Computed values

Formula	Symmetry	Functional	Unit cell volume (Z = 2) [Å³]
kotulskite (PdTe)	P63/mmc	r2SCAN	86.98